DFT results

MnSc2N3 [C2/m] by DFT-r2SCAN → conventional cell volume 129.2 Å³, number of atoms in the cell 12
orthorhombic WMo3Nb6 [Amm2, #38] by SG4 → unit cell volume 331.4 Å³, number of formula units Z 2